Calculated properties

When a (01-15) slab of A7 elemental phosphorus (R-3m) (terminated by P over P) is calculated with r2SCAN+rVV10, the outward shift δz of outer P atoms with respect to mid-slab is -0.07 angstrom.

When a (100) slab of Pd8Al21 (I41/a) (terminated by a half layer of Al over Al and Al) is calculated with DFT (r2SCAN), the outward shift δz of outer Al atoms with respect to mid-slab is -0.42 angstrom.

We ran DFT (r2SCAN) on a (103) slab of MnCo2Ga3 (P4/mmm) (terminated by MnCoGa2 over CoGa) and found that its outward shift δz of outer Ga atoms with respect to mid-slab is 0.15 angstrom, its outward shift δz of outer Mn atoms with respect to mid-slab is -0.04 angstrom and its outward shift δz of outer Co atoms with respect to mid-slab is 0.08 angstrom.

We ran DFT (r2SCAN) on a (010) slab of BaMgH4 (Cmcm) (terminated by 2 H over Ba) and found that its outward shift δz of outer H atoms with respect to mid-slab is -0.04 angstrom.

We ran DFT (r2SCAN) on a (0001) slab of Y4PdAg2Ga (R-3m) (terminated by a half layer of Pd over Y) and found that its outward shift δz of outer Pd atoms with respect to mid-slab is -0.55 angstrom.

When a (001) slab of YRuO4 (P21/c) (terminated by RuO over O) is calculated with DFT (r2SCAN), the outward shift δz of outer O atoms with respect to mid-slab is 0.29 angstrom and the outward shift δz of outer Ru atoms with respect to mid-slab is -0.20 angstrom.

When a (100) slab of ScFe2Si2 (Pbcm) (terminated by Si over Fe) is calculated with DFT (r2SCAN), the outward shift δz of outer Si atoms with respect to mid-slab is 0.12 angstrom.

When a (100) slab of Ca4BiPO (I4mm) (terminated by Ca4BiPO over Ca4BiPO) is calculated with DFT (r2SCAN), the outward shift δz of outer Bi atoms with respect to mid-slab is 0.17 angstrom, the outward shift δz of outer P atoms with respect to mid-slab is -0.39 angstrom and the outward shift δz of outer O atoms with respect to mid-slab is -0.05 angstrom.

We ran r2SCAN+rVV10 on a (010) slab of CsCuS4 (P212121) (terminated by S over CuS) and found that its outward shift δz of outer S atoms with respect to mid-slab is -0.12 angstrom.

When the (10-11) surface of CeMg2Ni9 (R-3m) (ending in half a plane of Ce over Ni) is calculated with DFT (r2SCAN), the outward shift δz of outer Ce atoms with respect to mid-slab is -0.14 angstrom.

When a (100) slab of molybdenum diphosphide (MoP2) (Cmc21) (terminated by a half layer of MoP2 over MoP2) is calculated with DFT (r2SCAN), the outward shift δz of outer Mo atoms with respect to mid-slab is -0.17 angstrom and the outward shift δz of outer P atoms with respect to mid-slab is -0.08 angstrom.

When a (210) slab of PtGa (P213) (terminated by PtGa over PtGa and PtGa) is calculated with DFT (r2SCAN), the outward shift δz of outer Pt atoms with respect to mid-slab is -0.18 angstrom and the outward shift δz of outer Ga atoms with respect to mid-slab is 0.03 angstrom.

We ran DFT (r2SCAN) on a (001) slab of Na6(PO4)2·H2O (C2/c) (terminated by O over Na) and found that its outward shift δz of outer O atoms with respect to mid-slab is -0.08 angstrom.

We ran DFT (r2SCAN) on a (111) slab of cubic double perovskite Ba2CaMoO6 (terminated by a half layer of Ca over Ba) and found that its outward shift δz of outer Ca atoms with respect to mid-slab is -0.17 angstrom.

We ran r2SCAN+rVV10 on a (0001) slab of La3ZrSb5 (P63/mcm) (terminated by a half layer of ZrSb2 over La3Sb3) and found that its outward shift δz of outer Zr atoms with respect to mid-slab is -0.22 angstrom and its outward shift δz of outer Sb atoms with respect to mid-slab is -0.27 angstrom.

When the (100) surface of UPS (P4/nmm) (ending in half a plane of UPS over UPS) is calculated with DFT (r2SCAN), the outward shift δz of outer P atoms with respect to mid-slab is -0.30 angstrom, the outward shift δz of outer U atoms with respect to mid-slab is -0.15 angstrom and the outward shift δz of outer S atoms with respect to mid-slab is 0.03 angstrom.

When a (110) slab of YCo2RhSi2 (Imma) (terminated by a half layer of Rh over Si) is calculated with DFT (r2SCAN), the outward shift δz of outer Rh atoms with respect to mid-slab is -0.26 angstrom.

When a (010) slab of orthorhombic silver aluminium oxide (terminated by O over AgAl) is calculated with DFT (r2SCAN), the outward shift δz of outer O atoms with respect to mid-slab is -0.01 angstrom.

When a (001) slab of AgTiF6 (P-1) (terminated by a half layer of Ag over 2 F) is calculated with DFT (r2SCAN), the outward shift δz of outer Ag atoms with respect to mid-slab is -2.21 angstrom.

When a (100) slab of LaTiF7 (P21/c) (terminated by F over TiF4) is calculated with DFT (r2SCAN), the outward shift δz of outer F atoms with respect to mid-slab is 0.04 angstrom.

When a (111) slab of A15 vanadium-gallium (terminated by a half layer of Ga over 3 V) is calculated with DFT (r2SCAN), the outward shift δz of outer Ga atoms with respect to mid-slab is -0.17 angstrom.

When a (100) slab of Zn2O(SO4) (C2/m) (terminated by 2 O over Zn) is calculated with DFT (r2SCAN), the outward shift δz of outer O atoms with respect to mid-slab is -0.04 angstrom.

We ran DFT (r2SCAN) on the (010) surface of V2Te2O9 (Fdd2) (ending in O over O and V) and found that its outward shift δz of outer O atoms with respect to mid-slab is 0.57 angstrom.

We ran DFT (r2SCAN) on a (001) slab of ε-Ag3Sn (Pmmn) (terminated by 2 Ag over AgSn) and found that its outward shift δz of outer Ag atoms with respect to mid-slab is -0.26 angstrom.

We ran DFT (r2SCAN) on a (100) slab of Zr4GaSi (I422) (terminated by a half layer of GaSi over 2 Zr) and found that its outward shift δz of outer Ga atoms with respect to mid-slab is -0.11 angstrom and its outward shift δz of outer Si atoms with respect to mid-slab is -0.15 angstrom.

We ran r2SCAN+rVV10 on the (210) surface of BaGaAlSe4 (P4/nbm) (ending in BaSe (out of BaGaAlSe2) over Se, GaAlSe (out of BaGaAlSe2) and Se) and found that its outward shift δz of outer Se atoms with respect to mid-slab is -0.01 angstrom and its outward shift δz of outer Ba atoms with respect to mid-slab is -0.50 angstrom.

When a (100) slab of VW3 (Fm-3m) (terminated by a half layer of VW over 2 W) is calculated with DFT (r2SCAN), the outward shift δz of outer V atoms with respect to mid-slab is -0.26 angstrom and the outward shift δz of outer W atoms with respect to mid-slab is -0.28 angstrom.

When a (001) slab of KCuZrSe3 (Cmcm) (terminated by a half layer of KCuSe over Se) is calculated with DFT (r2SCAN), the outward shift δz of outer K atoms with respect to mid-slab is -0.42 angstrom, the outward shift δz of outer Se atoms with respect to mid-slab is 0.19 angstrom and the outward shift δz of outer Cu atoms with respect to mid-slab is -0.26 angstrom.

We ran DFT (r2SCAN) on a (101) slab of Cu2HgSiSe4 (I-42m) (terminated by a half layer of Hg over Se) and found that its outward shift δz of outer Hg atoms with respect to mid-slab is -1.08 angstrom.

When the (0001) surface of AgCSO3F3 (R-3) (ending in 3 F over C) is calculated with r2SCAN+rVV10, the outward shift δz of outer F atoms with respect to mid-slab is 0.01 angstrom.

We ran r2SCAN+rVV10 on the (100) surface of Cs4PbO4 (P21/c) (ending in Cs over Cs and O) and found that its outward shift δz of outer Cs atoms with respect to mid-slab is 0.00 angstrom.

When the (110) surface of K3ZnH5 (I4/mcm) (ending in half a plane of K2H2 over K) is calculated with DFT (r2SCAN), the outward shift δz of outer K atoms with respect to mid-slab is -0.33 angstrom and the outward shift δz of outer H atoms with respect to mid-slab is 0.08 angstrom.